Computed values

Compound & Symmetry & Functional & Absorption cross section per particle volume (C$_{abs}$/V) for a small sphere immersed in water, 400 to 700 nm [μm²/μm³] & Absorption cross section per particle volume (C$_{abs}$/V) for a small sphere immersed in water, 700 to 1350 nm [μm²/μm³] \\
\hline
Sr2NiAsN & P4/mmm & r²SCAN & 28 & 2.7 \\